{"compound": "Sc2Si", "space_group": "P63/mmc", "method": "r2SCAN", "volume [Å³/atom]": 19.0}
{"compound": "Al2InGaO6", "space_group": "R3", "method": "PBE", "electron effective mass [m_e]": 0.32}
{"compound": "Ru9Pt", "space_group": "P-6m2, no. 187", "system": "at 3 GPa", "method": "r2SCAN", "density of states within about 0.2 eV of the Fermi level [states/eV per atom]": 0.834}
{"compound": "IrInSn3", "space_group": "P3121", "method": "PBE", "magnetic moment [μB/atom]": 0.00}
{"compound": "Ta2MoB2", "space_group": "P4/mbm, no. 127", "method": "PBEsol, quasi-harmonic to first order", "thermal expansion along a at 300 K by PBEsol [10⁻⁶/K]": 4.8, "thermal expansion along b at 300 K by PBEsol [10⁻⁶/K]": 4.8, "thermal expansion along c at 300 K by PBEsol [10⁻⁶/K]": 4.7}
{"compound": "NaPt2As2", "space_group": "P2_1/m, no. 11", "method": "r2SCAN", "density [g/cm³]": 9.74, "cohesive energy [eV/atom]": 4.08, "states at Fermi level [per eV per atom]": 0.43}
{"compound": "Hg2MoO4", "space_group": "I4/mmm", "method": "PBE", "volume [Å³/atom]": 15.3}
{"compound": "Heusler LaCu2In (110) surface", "method": "PBE", "surface energy [J/m2]": 0.96}
{"compound": "Rb3GeS3", "space_group": "C2/m", "method": "r²SCAN+rVV10", "density [g/cm³]": 2.94, "energy above competing phases [meV/atom]": 148, "cohesive energy [eV/atom]": 3.34}
{"compound": "IrRu5", "space_group": "P-6m2, no. 187", "method": "r2SCAN", "volume [Å³/atom]": 13.6}
{"compound": "BaZnOS", "space_group": "Cmcm", "method": "r2SCAN", "formation energy [eV/atom]": -2.06}
{"compound": "HfMnB4", "space_group": "Cmmm", "method": "r2SCAN", "magnetic moment [μB/atom]": 0.00}
{"compound": "Rb3GdF6", "space_group": "P-3m1, no. 164", "method": "r2SCAN", "formation energy [eV/atom]": -3.50}
{"compound": "cobalt chromate", "space_group": "F-43m, no. 216", "method": "r²SCAN+U", "largest atomic moment [μB]": 2.48, "magnetisation [T]": 0.26, "lead of parallel spins over the best other order [meV per magnetic atom]": 0.0}
{"compound": "Ra2NbWO6", "space_group": "Fm-3m, no. 225", "method": "r²SCAN+U", "density [g/cm³]": 9.54, "energy above competing phases [meV/atom]": 52}
{"compound": "Cs3AgCoO4", "space_group": "Immm, no. 71", "method": "r2SCAN", "density [g/cm³]": 4.40, "energy above competing phases [meV/atom]": 43, "cohesive energy [eV/atom]": 3.56}